Calculated properties

OFR2 predicts that bcc metallic silver (+3.6% uniaxial strain parallel to [001]) has a DOS within ~0.2 eV of E_F of 0.274 states/eV per atom, a ⟨v_F⟩ of 13.93 10⁵ m/s and a σ_uniaxial (tensile > 0) of -1.364 GPa.

DFT-HSE06 predicts that CrGeN2 (P63/mmc, hexagonal) has a DOS within ~0.2 eV of E_F of 0.190 states/eV per atom.